Crystal  Space group  Theory  Remark  Result
LaIrAsO  P4/nmm  r2SCAN  -  volume of the conventional unit cell 145.3 Å³; number of atoms in the cell 8
InS (indium(II) sulfide)  Pnnm  r2SCAN  -  volume of the conventional unit cell 198.8 Å³; number of atoms in the cell 8; volume per atom 24.85 Å³
dysprosium molybdenum carbide DyMoC2  Pnma  r2SCAN  -  volume of the conventional unit cell (16 atoms) 207.2 Å³
Ag2SiSe3  Cmc21  r2SCAN+rVV10  -  volume of the conventional unit cell 580.1 Å³; number of formula units Z 4
strontium tin zirconium oxide SrSnZr2O6  R3  PET-OMAD-S (machine-learned potential)  -  volume of the conventional unit cell (hexagonal axes, Z = 3) 463.4 Å³
Cs2ClF  P4/mmm  PBEsol  -  volume of the conventional unit cell (Z = 1) 140.0 Å³; volume per atom 34.99 Å³
magnesium yttrium copper phosphide MgYCuP2  Cm  r2SCAN  -  volume of the conventional unit cell (Z = 2) 189.1 Å³
InTe (indium(II) telluride)  Immm  PET-OMAD-S (machine-learned potential)  -  volume of the conventional unit cell (8 atoms) 231.8 Å³
LaAcO2Se  I4mm  r2SCAN  -  volume of the conventional unit cell 217.5 Å³; number of atoms in the cell 10
barium chromium arsenide BaCr2As2  I4/mmm  PET-OMat-S (machine-learned potential)  not the ground state  volume of the conventional unit cell 220.8 Å³; number of formula units Z 2; volume per atom 22.08 Å³
TaCl5 (tantalum(V) chloride)  C2/m  PBE  -  volume of the conventional unit cell 2596 Å³; number of formula units Z 12
C6H3N5O6  Pca21  r2SCAN+rVV10  -  volume of the conventional unit cell 847.2 Å³; number of formula units Z 4